Calculated properties

r2SCAN+rVV10 predicts that monoclinic Pb3(PO4)2 (#12) has a density ρ of 6.97 g/cc, an E_compound − E_competing phases of 33 meV atom⁻¹ and a cohesive energy of 5.09 eV/atom. As measured, Pb3(PO4)2 (low-temperature monoclinic, C2/c) has a density of 7.43 g/cm³ (single crystal, X-ray density). r²SCAN predicts that tetragonal Cs2HgMnCl6 (#127) has a largest atomic magnetic moment of 4.39 Bohr magnetons, a μ_0M_s of 0.00 T and a FM stabilisation energy against the most favourable competing order of -38 meV per magnetic atom. r²SCAN gives trigonal Sc3BCF (#164) a density ρ of 3.43 g/cc, a cohesive energy of 5.93 eV/atom and an electronic density of states at the Fermi level N(E_F) of 0.336 per eV per atom. r2SCAN+D4 gives orthorhombic BiCuSCl2 (#63) a density ρ of 5.79 g/cc.